Computed values

SeS (space group P1), (001) surface, outermost layer half a plane of Se, subsurface S, Se and Se, from the bulk band edges; DFT-HSE06; surface electron affinity 3.4 eV
MgFeIrO6 (space group P-31c), at 300 K; r2SCAN+U (remark: metallic, and in good metals electrons carry most of the heat; the lattice part leaves out scattering by electrons, so may be too high); lattice thermal conductivity within one 100 nm grain (a) 3.9 W/(m K); lattice thermal conductivity within one 100 nm grain (b) 3.9 W/(m K); lattice thermal conductivity within one 100 nm grain (c) 3.6 W/(m K)
Zr3Ge0.75As0.25 (space group P42/n), statistically disordered mixed crystal; DFT-r2SCAN; mean nearest neighbour distances (Zr–Ge) 2.84 Å; mean nearest neighbour distances (Zr–As) 2.84 Å
TaWS4 (space group P-6m2); HSE06+D3(BJ) (remark: without LO-TO splitting); top optical phonon 450 cm⁻¹
Y2RhZn (space group P4/mmm); DFT-r2SCAN; unscreened plasma energy of free electrons 5.28 eV; least unscreened plasma energy over polarisations 4.75 eV; lowest plasmon 12.19 eV; plasmonic quality −ε1/ε2 at 633 nm 0.26; sunlight absorbed by an opaque piece 42 %; daylight through a 10 nm film 39 %
MgRhIr2 (space group Imm2); DFT-r2SCAN; permittivity at 633 nm (ε1) -8.1; permittivity at 633 nm (ε2) 34
FeTa2S6 (space group Cm); r2SCAN+rVV10; rms displacement along one axis at 0 K (Fe) 0.038 Å; rms displacement along one axis at 0 K (Ta) 0.030 Å; rms displacement along one axis at 0 K (S) 0.046 Å
Cs2CdGe3Se8 (space group P212121); optB86b-vdW; energy of formation -0.6 eV per atom
Sc2HfS5 (space group Cmcm), free carriers (electrons); HSE06+SOC; highest power factor over relaxation time (with a coefficient of at least 100 microvolt per K, 300 K) 5.9 ×10¹⁰ W/(m K² s)
MgSnSb2 (space group I-42d), Sb on Sn's site; r2SCAN+rVV10 with HSE06 band edges; unpaired electrons (charge +1) 0.00; unpaired electrons (charge 0) 1
Sc3HfNi2 (space group Pmc21); DFT-r2SCAN; unscreened plasma energy of free electrons 2.31 eV; least unscreened plasma energy over polarisations 2.05 eV; lowest plasmon 14.08 eV; sunlight absorbed by an opaque piece 48 %; daylight through a 10 nm film 26 %; width of hyperbolic range 0.00 eV
GaAl2Sb3 (space group Cc), Fe_{Ga}; DFT-HSE06; transition level above valence band (0/-1) 0.25 eV; transition level below conduction band (0/-1) 1.34 eV
LaCuOSe (space group P4/nmm), V_{O}; r2SCAN with HSE06 band edges (remark: further charges may be stable); emission width at 300 K (electron capture at charge +2) 0.39 eV
RbAtF (space group I4/mmm); r2SCAN+rVV10; electrons per atom (filled shells, Rb 4p) 6.0; band centre from the valence band top (filled shells, Rb 4p) -10.56 eV; electrons per atom (filled shells, At 6p) 4.9; band centre from the valence band top (filled shells, At 6p) -2.22 eV; electrons per atom (filled shells, F 2p) 5.8; band centre from the valence band top (filled shells, F 2p) -3.66 eV
W2Si3C5 (space group Imm2), +1.5% uniaxial strain along [010]; DFT (LDA); density of states within about 0.2 eV of the Fermi level 0.405 states/eV per atom
MnSiF6 (space group R-3), (01-12) surface, ending in F over 2 F; r2SCAN+U; empty surface states below conduction bottom 0.14 eV; tensile surface stress averaged over directions 0.5 N/m
Co4Al3Si (space group P4/mmm); PBEsol+SOC; density of states within about 0.2 eV of the Fermi level 0.518 states/eV per atom; largest spin moment on one atom 0.444 μB; largest orbital moment on one atom, in size 0.013 μB
Pb3SnSe4 (space group I-42m); DFT-PBEsol; energy of formation -0.3 eV per atom
Cs7AsTe2 (space group P2/m); DFT-HSE06; calculated band gap 0.9 eV
Th3Pd12Hg (space group P4/mmm); DFT-r2SCAN; bulk modulus 147 GPa
NbVW2 (space group Immm); DFT-r2SCAN; interband ε2 (0.5 eV) 71; interband ε2 (0.75 eV) 35; interband ε2 (1 eV) 27; interband ε2 (1.25 eV) 27; interband ε2 (1.5 eV) 28; interband ε2 (2 eV) 24
SrIn2Se2S2 (space group Cccm), at 300 K; r2SCAN+rVV10; frequency below which heat is carried in 100 nm grains (50%) 43 cm-1; frequency below which heat is carried in 100 nm grains (90%) 115 cm-1
CaSe2O5 (space group Pbca), V_{O}, site 8c at 0.24 0.13 0.77; r2SCAN with HSE06 band edges (remark: further charges may be stable); transition level above valence band (+2/+1) 1.25 eV; transition level below conduction band (+2/+1) 3.65 eV; transition level above valence band (+1/0) 1.50 eV; transition level below conduction band (+1/0) 3.40 eV
V3O2Te4 (space group C2/m); r2SCAN+rVV10 (remark: the magnetic order is undecided); net moment 0.6 μB per atom
BaHfZn4 (space group P6/mmm); DFT-r2SCAN; mean Bader charge (Ba) 1.21 e; mean Bader charge (Hf) 1.42 e; mean Bader charge (Zn) -0.66 e
Mn2NiAl2B2 (space group Cmmm); DFT-PBEsol; volume 10 Å³ per atom
C12H34B12N4 (space group P-1); r2SCAN+rVV10; volume 8 Å³ per atom
Na3MnSb2Se6 (space group C2/m); DFT-r2SCAN; calculated band gap with spin-orbit coupling 0.00 eV
ThMo2O8 (space group P-3m1); DFT-r2SCAN; highest vibration at Γ, without the longitudinal shift 989 cm⁻¹; scattering efficiency of the strongest Raman line between 700 and 1400 cm⁻¹ 321.2 10⁻⁹ per cm and steradian; share of the strongest Raman line between 700 and 1400 cm⁻¹ in the spectrum's area 35 %; scattering efficiency of all the Raman lines between 700 and 1400 cm⁻¹, longitudinal ones aside 612.5 10⁻⁹ per cm and steradian
LiTaRuSi (space group F-43m); PBEsol on HSE06 bands+SOC; electron mobility at 300 K (mean over directions) 448.4 cm²/(V s); hole mobility at 300 K (mean over directions) 159.1 cm²/(V s)
Ba2Nb5O9(001) (P4/mmm)/TlBiS2(10-14) (R-3m); r2SCAN+rVV10 (remark: this method failed a lab check: work of separation); work of separation 1.38 J/m²
NaFeGe2O6 (space group C2/c), (001) surface, 5.3 Å film; DFT-PBEsol (remark: not the ground state); net moment 0.5 μB per atom